Computed values

MgZn2FeSn2O8 in P2221, double counting: following, bands: pbesol, kelvin: 600 / PBEsol+DMFT at 600 K, paramagnetic / gap of the paramagnet by DMFT 0.9 eV / paramagnet's largest lasting local moment along one axis by DMFT 3.85 μB / largest instantaneous local moment along one axis by DMFT 3.87 μB